First-principles data

Q: What does DFT-HSE06 give for N_O in ScOCl [Pmmn]?
A: The transition level ε(3+/2+) measured from the VBM is 0.19 eV, the transition level ε(3+/2+) measured down from the CBM is 5.80 eV, the transition level ε(2+/0) measured from the VBM is 1.36 eV, the transition level ε(2+/0) measured down from the CBM is 4.64 eV, the transition level ε(0/-) measured from the VBM is 1.83 eV and the transition level ε(0/-) measured down from the CBM is 4.16 eV.

Q: What does DFT-HSE06 give for O vacancy in BaSiO3 [P212121] (site 4a at 0.24 0.08 0.9) (remark: further charges may be stable)?
A: The transition level ε(2+/0) measured from the VBM is 3.71 eV, the transition level ε(2+/0) measured down from the CBM is 2.67 eV, the transition level ε(0/-) measured from the VBM is 6.17 eV and the transition level ε(0/-) measured down from the CBM is 0.21 eV.

Q: What does DD-RSH-CAM give for V_Mg in ordered MgTe0.25Se0.5S0.25 [P-4m2] (2g site at (0, 0.5, 0.15))?
A: The transition level ε(-/2-) measured from the VBM is 2.12 eV and the transition level ε(-/2-) measured down from the CBM is 1.52 eV.

Q: What does r2SCAN with HSE06 band edges give for Pm_Ba in Ba2ZnN2 [I4/mmm] (remark: further charges may be stable; 4f levels left out)?
A: The transition level ε(+/0) measured from the VBM is 1.26 eV and the transition level ε(+/0) measured down from the CBM is 0.01 eV.

Task: estimate the DFT-r2SCAN result for a V_Hf-W_Hf pair in monoclinic HfO2 (remark: W_Hf–v_Hf(+2) can rearrange into a lower defect; the host may rearrange around W_Hf–v_Hf(+2); a lower state of W_Hf–v_Hf(+2) may be missing; the host may rearrange around W_Hf–v_Hf(+1); W_Hf–v_Hf can rearrange into a lower defect).
Answer: transition level ε(2+/+) measured from the VBM 0.17 eV

Q: What does DFT-HSE06 give for interstitial Ni in amorphous Nb2O5 (mean over sites) (remark: this method failed its lab check; a learned potential made the glass)?
A: The transition level ε(3+/2+) measured from the VBM is 1.10 eV, the transition level ε(3+/2+) measured down from the CBM is 3.21 eV, the transition level ε(2+/+) measured from the VBM is 3.47 eV and the transition level ε(2+/+) measured down from the CBM is 0.84 eV.

Task: estimate the DFT-HSE06 result for O on N's site in Sr(SCN)2 [C2/c].
Answer: transition level ε(+/0) measured from the VBM 2.54 eV, transition level ε(+/0) measured down from the CBM 2.47 eV, transition level ε(0/-) measured from the VBM 3.38 eV and transition level ε(0/-) measured down from the CBM 1.62 eV

Task: estimate the DFT-HSE06 result for Tm_i in Tm3B5O12 [Pmna] (remark: 4f levels left out).
Answer: transition level ε(3+/2+) measured from the VBM 4.76 eV, transition level ε(3+/2+) measured down from the CBM 2.41 eV, transition level ε(2+/+) measured from the VBM 5.55 eV, transition level ε(2+/+) measured down from the CBM 1.62 eV, transition level ε(+/0) measured from the VBM 5.87 eV and transition level ε(+/0) measured down from the CBM 1.30 eV

Q: What does DFT-HSE06 give for V_O in Sm2CoScO6 [P21/c] (4e site (0.33, 0.03, 0.24)) (remark: further charges may be stable; 4f levels left out)?
A: The transition level ε(+/0) measured from the VBM is 3.06 eV and the transition level ε(+/0) measured down from the CBM is 1.24 eV.

Task: estimate the DFT-HSE06 result for N on S's site in SnS2 [Fd-3m].
Answer: transition level ε(3+/2+) measured from the VBM 0.77 eV, transition level ε(3+/2+) measured down from the CBM 1.31 eV, transition level ε(0/-) measured from the VBM 1.34 eV and transition level ε(0/-) measured down from the CBM 0.74 eV

Q: What does DFT-HSE06 give for V_Ag in chalcopyrite AgInSe2?
A: The transition level ε(0/-) measured from the VBM is 0.05 eV and the transition level ε(0/-) measured down from the CBM is 0.88 eV.

Task: estimate the r2SCAN with HSE06 band edges result for Li_i in orthorhombic WO3 [Pbcn].
Answer: transition level ε(+/0) measured from the VBM 2.88 eV and transition level ε(+/0) measured down from the CBM 0.00 eV